Simulation summary

[r²SCAN] tetragonal YCo2Ge2 (I4/mmm, No. 139): volume of the conventional unit cell (Z = 2) = 157.9 Å³, volume per atom = 15.79 Å³